Calculated properties

crystal; symmetry; system; functional; r2SCAN BTE lattice thermal conductivity along c at room temperature [W/(m·K)]
MgAl2SiO6; R3; temperature: 300, grain: 20; r²SCAN; 22.94